DFT (PBE) run on trigonal aluminum molybdenum nitride (AlMoN2) [P-3m1] finished: unit cell volume (4 atoms) = 37.33 Å³, volume per atom = 9.332 Å³
EAM (force field) run on Pd5Ag4 [I4/m] finished: unit cell volume = 285.2 Å³, number of formula units Z = 2
rev-vdW-DF2 run on monoclinic barium strontium tin telluride (BaSrSn2Te4) [P2/m] finished: unit cell volume = 291.0 Å³, number of formula units Z = 1
DFT (PBE) run on rhombohedral lanthanum scandium aluminum oxide (LaScAl2O6) [R32] finished: unit cell volume (hexagonal axes, 30 atoms) = 315.7 Å³
PET-OMAD-S (machine-learned potential) run on tetragonal Ta-Cu-Ga compound TaCuGa2 [P4/mmm] finished: unit cell volume = 57.80 Å³, number of atoms in the cell = 4
DFT (PBEsol) run on orthorhombic Sn3GeO8 [Cmmm] finished: unit cell volume = 275.0 Å³, number of formula units Z = 2
r2SCAN meta-GGA run on monoclinic Ra4Cu3TeO12 [C2/m] finished: unit cell volume (40 atoms) = 606.4 Å³
MACE-MPA-0 (machine-learned potential) run on orthorhombic Ni-Fe compound Ni2Fe3 [Immm] finished: unit cell volume (Z = 2) = 115.3 Å³